HSE06 run on LaBiF6 [Amm2, no. 38] finished: computed least direct gap = 6.69 eV, computed band gap with spin-orbit coupling = 5.56 eV, computed least direct gap with spin-orbit coupling = 5.59 eV
r²SCAN+rVV10 run on LiSrGdTe3 [Cmcm, no. 63] finished: energy above hull = 23 meV/atom, cohesive energy = 4.22 eV/atom, density = 5.69 g/cm³, formation energy with spin-orbit coupling = -1.651 eV/atom
r2SCAN run on CeGdPt6 [P4/mmm, no. 123] finished: states at Fermi level with spin-orbit coupling = 0.43 per eV per atom
r2SCAN run on Sc6Ag5Zn [Immm, no. 71] finished: wavelength (dip in reflectance) = 540 nm, reflectance (dip in reflectance) = 34 %
r2SCAN run on CuAg3Zn12 [P4/mmm] finished: width of hyperbolic range = 0.00 eV, mean interband ε2 from 800 to 2500 nm = 26
r²SCAN+rVV10 run on NiVO4 [C2/m, no. 12] finished: net moment = 0.2 μB per atom
r²SCAN+U run on CaNi2TeO6 [R3], at 600 K finished: lattice thermal conductivity within one 100 nm grain (a) = 2.9 W/(m K), lattice thermal conductivity within one 100 nm grain (b) = 2.9 W/(m K), lattice thermal conductivity within one 100 nm grain (c) = 2.6 W/(m K)
r2SCAN run on C-doped PdGe(001)/Ge(111) interface (C on Ge site), 1.2×10¹⁴/cm² (remark: another sort of site lies lower; the Fermi level reaches a band edge; an idealized interface; this method failed its lab check) finished: shift of the electron barrier (doped less clean) = 0.12 eV
r²SCAN with HSE06 band edges run on La3ZnAlS7 [P63, no. 173], zirconium at the lanthanum position (Zr_La) (remark: further charges may be stable) finished: zero phonon line (hole capture at charge 0) = 2.30 eV, relaxation energy (hole capture at charge 0) = 0.39 eV, mean phonon energy (hole capture at charge 0) = 32 meV, lower bound on the Huang Rhys factor (hole capture at charge 0) = 12.2, classical barrier to nonradiative capture (hole capture at charge 0) = 2.31 eV, emission peak if radiative (hole capture at charge 0) = 1.90 eV
r²SCAN with HSE06 band edges run on wurtz-stannite Ag2CdSiS4, phosphorus at the silicon position (P_Si) (remark: further charges may be stable) finished: transition level above valence band (+1/-1) = 1.77 eV, transition level below conduction band (+1/-1) = 0.43 eV
r²SCAN+rVV10 run on Sr(XeF2)3(PF6)2 [C2/m, no. 12] finished: field gradient Vzz (Sr) = 2.42 ×10²¹ V/m², field gradient's asymmetry (Sr) = 0.26, quadrupole coupling size (Sr) = 17.8 MHz, highest NQR line (Sr) = 2.95 MHz
r²SCAN with HSE06 band edges run on AgCuS [Pnma], Sm on Ag's site, in the growth that favours it most (remark: further charges may be stable) finished: formation energy with Fermi level at valence band top (charge +2) = 1.91 eV, formation energy with Fermi level at valence band top (charge +1) = 2.63 eV, formation energy with Fermi level at valence band top (charge 0) = 3.59 eV
r2SCAN run on ScHfRh2 [P4/mmm, no. 123] (remark: metallic, and in good metals electrons carry most of the heat) finished: bulk over shear modulus = 7.29, longitudinal sound speed = 4.26 km/s, transverse sound speed = 1.45 km/s, mean sound speed = 1.65 km/s, Debye temperature = 191 K, minimum lattice thermal conductivity = 0.60 W/(m K)
r²SCAN+rVV10 run on TiTaBi2 [C2/m, no. 12] finished: energy of formation = -0.1 eV per atom
r2SCAN run on BaSr2Ga2Si2 [Immm, no. 71] finished: elastic constant (C44) = 33.3 GPa, elastic constant (C55) = 30.0 GPa, elastic constant (C66) = 38.3 GPa
dielectric-dependent PBE0 run on amorphous Si0.8Ga0.2O1.9 on monolayer WS2 (remark: a learned potential made the glass; this method failed its lab check) finished: computed insulator gap = 8.219 eV
r²SCAN+rVV10 run on CsZnAuS2 [Cmme] finished: quadrupole coupling size (Zn) = 5.45 MHz, highest NQR line (Zn) = 1.49 MHz, field gradient Vzz (S) = 5.79 ×10²¹ V/m², field gradient's asymmetry (S) = 0.08, quadrupole coupling size (S) = 9.72 MHz, highest NQR line (S) = 4.86 MHz
r2SCAN run on ScCuAl2 [C2/m, no. 12] finished: volume = 16 Å³ per atom
PBEsol run on Cs2TeCl2Br4 [I4/mmm, no. 139] finished: hole mass (harmonic mean over directions) = 1.294 m_e
r2SCAN run on Mo2RuB2 [P4/mbm, no. 127] finished: volume = 11 Å³ per atom
r2SCAN run on Cs2In2(Te4O10)(TeO3)2 [P-1, no. 2] finished: energy above hull = 0.0 meV/atom, cohesive energy = 3.90 eV/atom, density = 5.26 g/cm³, formation energy with spin-orbit coupling = -1.382 eV/atom
r²SCAN+rVV10 shifted to the HSE06 gap run on Sr2MnZrSe5 [Cmc21] finished: computed onset above band gap = 0.32 eV, onset of direct absorption at 10 per μm = 2.24 eV, direct absorption at 589 nm = 2.9 per μm, efficiency of an ideal solar cell 0.5 μm thick by direct absorption = 23.0 %
r2SCAN run on Hf3Pt12Cu [P4/mmm, no. 123] finished: interband ε2 (0.5 eV) = 49, interband ε2 (0.75 eV) = 31, interband ε2 (1 eV) = 26, interband ε2 (1.25 eV) = 26, interband ε2 (1.5 eV) = 25, interband ε2 (2 eV) = 36
derived from AMSET without the carriers' screening of phonons (r²SCAN's bands fitted to HSE06's, with spin-orbit coupling), and from the phonons' Boltzmann equation (r²SCAN) run on Cu4HfSe4 [P-43m, no. 215], temperature: 300 finished: peak figure of merit with electrons at 600 K for the lattice scaled from 300 K = 0.921